Calculated properties

Q: What does r2SCAN+rVV10 give for barium indium oxide (Ba<sub>12</sub>In<sub>3</sub>O<sub>4</sub>) (space group Im-3, no. 204)?
A: The unit-cell volume (Z = 2) is 1317 Å³.